First-principles data

Crystal	Symmetry	Theory	ρ [g/cm^3]	Formation energy with respect to competing phases [meV atom⁻¹]	Cohesive energy of the solid [eV/atom]	Electronic density of states at the Fermi level N(E<sub>F</sub>) [per eV per atom]
TaVH4	P4/mmm	r²SCAN	9.31	14	3.87	0.27